DFT results

Compound, Space group, Theory, Result
LiSr2AgP2, "P-6m2, No. 187", AM05, unit cell volume (Z = 1) 133.4 Å³
LaVO4 (lanthanum vanadate), "P4/nbm, No. 125", DFT (r2SCAN), unit cell volume 160.5 Å³; number of formula units Z 2
Ba2PbI6, "P-3, No. 147", vdW-DF-cx, unit cell volume 358.4 Å³; number of formula units Z 1
GaTaO4 (gallium tantalate), "C2/m, No. 12", hybrid DFT (HSE06), unit cell volume 298.1 Å³; number of atoms in the cell 24